Within r2SCAN+rVV10, CaYCuTe3 (P21/m, no. 11) (at 300 K) is found to have a 50% quantile of the κL-weighted phonon frequency distribution for a 100 nm grain size of 35 cm^-1 and a 90% quantile of the κL-weighted phonon frequency distribution for a 100 nm grain size of 127 cm^-1. GeSeF (C2/m, no. 12) was studied in r2SCAN+rVV10, where its calculated band gap equals 1.80 eV.